First-principles data

## LaMgAuTe3 [P21/m]
r2SCAN + SOC results
valence spin splitting: 0.00 meV
valence spin splitting coefficient α: 0.00 eV Å
conduction spin splitting: 0.00 meV
conduction spin splitting coefficient α: 0.00 eV Å

## CsRb3Tl2Br6 [C2/m]
r2SCAN + SOC results
valence spin splitting: 0.00 meV
valence spin splitting coefficient α: 0.00 eV Å
conduction spin splitting: 0.00 meV
conduction spin splitting coefficient α: 0.00 eV Å

## MgAl2Si6O16 [P1]
r2SCAN + SOC results
valence spin splitting: 2 meV
conduction spin splitting: 0.00 meV

## La2Te2S [Cmc21]
r2SCAN + SOC results
valence spin splitting: 17 meV
valence spin splitting coefficient α: 0.19 eV Å
conduction spin splitting: 0.00 meV
conduction spin splitting coefficient α: 0.05 eV Å

## Sr2OsO6 [P21/c]
r2SCAN + SOC results
valence spin splitting: 0.00 meV
valence spin splitting coefficient α: 0.00 eV Å
conduction spin splitting: 0.00 meV
conduction spin splitting coefficient α: 0.00 eV Å

## NaLi2TaSe4 [P-42m]
r2SCAN + SOC results
valence spin splitting: 0.00 meV
valence spin splitting coefficient α: 0.06 eV Å
conduction spin splitting: 5 meV
conduction spin splitting coefficient α: 0.11 eV Å

## Cs2Cu2ZrTe4 [C222]
r2SCAN + SOC results
valence spin splitting: 18 meV
valence spin splitting coefficient α: 0.22 eV Å
conduction spin splitting: 0.00 meV
conduction spin splitting coefficient α: 0.14 eV Å

## ordered BaTe0.75Se0.25 [Cmmm]
r2SCAN + SOC results
valence spin splitting: 0.00 meV
valence spin splitting coefficient α: 0.00 eV Å
conduction spin splitting: 0.00 meV
conduction spin splitting coefficient α: 0.00 eV Å

## Sr2H3F [Pmc21]
r2SCAN + SOC results
valence spin splitting: 0.00 meV
conduction spin splitting: 0.00 meV

## Sr3ZrTi2O9 [P-3m1]
r2SCAN + SOC results
valence spin splitting: 0.00 meV
valence spin splitting coefficient α: 0.00 eV Å
conduction spin splitting: 0.00 meV
conduction spin splitting coefficient α: 0.00 eV Å

## calcium hexafluoroarsenate [I-42d]
r2SCAN + SOC results
valence spin splitting: 0.00 meV
conduction spin splitting: 0.00 meV

## NaIn(SeO3)2 [Pnma]
r2SCAN + SOC results
valence spin splitting: 0.00 meV
valence spin splitting coefficient α: 0.00 eV Å
conduction spin splitting: 0.00 meV
conduction spin splitting coefficient α: 0.00 eV Å

## alpha-K2Hg3Ge2S8
r2SCAN + SOC results
valence spin splitting: 0.00 meV
valence spin splitting coefficient α: 0.15 eV Å
conduction spin splitting: 0.00 meV

## calcium orthoborate [R-3c]
r2SCAN + SOC results
valence spin splitting: 0.00 meV
valence spin splitting coefficient α: 0.00 eV Å
conduction spin splitting: 0.00 meV
conduction spin splitting coefficient α: 0.00 eV Å

## erniggliite (Tl2SnAs2S6)
r2SCAN + SOC results
valence spin splitting: 0.00 meV
valence spin splitting coefficient α: 0.00 eV Å
conduction spin splitting: 0.00 meV
conduction spin splitting coefficient α: 0.00 eV Å

## LiTlPbF6 [P312]
r2SCAN + SOC results
valence spin splitting: 4 meV
conduction spin splitting: 12 meV
conduction spin splitting coefficient α: 0.23 eV Å

## KCuC2 [P42/mmc]
r2SCAN + SOC results
valence spin splitting: 0.00 meV
valence spin splitting coefficient α: 0.00 eV Å
conduction spin splitting: 0.00 meV
conduction spin splitting coefficient α: 0.00 eV Å

## YNb2O5N [P1]
r2SCAN + SOC results
valence spin splitting: 0.00 meV
conduction spin splitting: 0.00 meV

## LaAsO3 [R3m]
r2SCAN + SOC results
valence spin splitting: 6 meV
conduction spin splitting: 0.00 meV
conduction spin splitting coefficient α: 0.05 eV Å

## SeF [P1]
r2SCAN + SOC results
valence spin splitting: 55 meV
conduction spin splitting: 44 meV

## BaCuSi2P3 [P21/m]
r2SCAN + SOC results
valence spin splitting: 0.00 meV
valence spin splitting coefficient α: 0.00 eV Å
conduction spin splitting: 0.00 meV
conduction spin splitting coefficient α: 0.00 eV Å

## YS2Cl2 [P-1]
r2SCAN + SOC results
valence spin splitting: 0.00 meV
valence spin splitting coefficient α: 0.00 eV Å
conduction spin splitting: 0.00 meV
conduction spin splitting coefficient α: 0.00 eV Å

## cesium tetraiodozincate [Pnma]
r2SCAN + SOC results
valence spin splitting: 0.00 meV
valence spin splitting coefficient α: 0.00 eV Å
conduction spin splitting: 0.00 meV
conduction spin splitting coefficient α: 0.00 eV Å

## C11H8IN3O [P-1]
r2SCAN + SOC results
valence spin splitting: 0.00 meV
valence spin splitting coefficient α: 0.00 eV Å
conduction spin splitting: 0.00 meV
conduction spin splitting coefficient α: 0.00 eV Å